(As4S5)(S8)3 (space group P1) by r²SCAN+rVV10 → unit cell volume 907.5 Å³, number of atoms in the cell 33, volume per atom 27.50 Å³
orthorhombic Sr3Ni2Ga9 (space group Immm, No. 71) by r²SCAN+rVV10 → unit cell volume (Z = 2) 545.7 Å³
Rb4LiCuAl2P4 (space group Pmm2) by r²SCAN+rVV10 → unit cell volume (12 atoms) 311.3 Å³, volume per atom 25.94 Å³
monoclinic Eu2O2(SO4) (europium oxysulfate) (space group C2/c, No. 15) by HSE06 hybrid DFT → unit cell volume 447.1 Å³, number of atoms in the cell 36
Co2Pd2Ni (space group I4mm) by DFT (PBEsol) → unit cell volume (10 atoms) 121.5 Å³, volume per atom 12.15 Å³
ε-indium monoselenide by PBE+D3(BJ) → unit cell volume 234.4 Å³, number of formula units Z 4
Ra2LaTaO6 (space group I4/m) by r2SCAN meta-GGA → unit cell volume 335.0 Å³, number of atoms in the cell 20, volume per atom 16.75 Å³
trigonal K2Na3La3O7 (space group P3m1, No. 156) by r2SCAN meta-GGA → unit cell volume (Z = 1) 268.1 Å³